Calculated properties

Within AM05, Mg₄SiGeO₈ (F4̄3m) is found to have a unit cell volume of 547.3 Å³, a number of formula units Z of 4 and a volume per atom of 9.773 Å³.